Computed values

r2SCAN, static, by perturbation theory run on GeNb9O9Cl20F [Cm] finished: powder average of the second-order non-linear coefficient d at zero frequency = 60.28 pm/V, largest zero-frequency second-harmonic coefficient d for co-polarized fields = 140.29 pm/V